At the r2SCAN+rVV10 with independent particles and HSE06's gap, at long wavelengths level, orthorhombic indium vanadate (gap: HSE06, wavelength: 589, thickness: 500) shows an independent-particle refractive index in the long-wavelength limit of 2.01 and a static birefringence Δn (IPA) of 0.092.
At the r2SCAN with independent particles and HSE06's gap, at long wavelengths level, thortveitite (scandium disilicate) in C2/m, monoclinic (gap: HSE06, wavelength: 589, thickness: 500) shows an independent-particle refractive index in the long-wavelength limit of 1.76 and a static birefringence Δn (IPA) of 0.059. Experiment gives it a refractive index of 1.793 (thortveitite, single crystal, at 589 nm, middle principal value).